crystal; space group; theory; result
Rb2PbCl6; Fm-3m; PET-OMAD-S (machine-learned potential); cell volume (Z = 4) 1063 Å³
Sc3Ru2Zn4; C2/m; HSE06; "cell volume (Z = 2) 303.1 Å³; volume per atom 16.84 Å³"
bcc metallic lithium; -; LDA; "cell volume 37.55 Å³; number of atoms in the cell 2"
Al2B3N4P; Imm2; PBEsol; cell volume (20 atoms) 176.6 Å³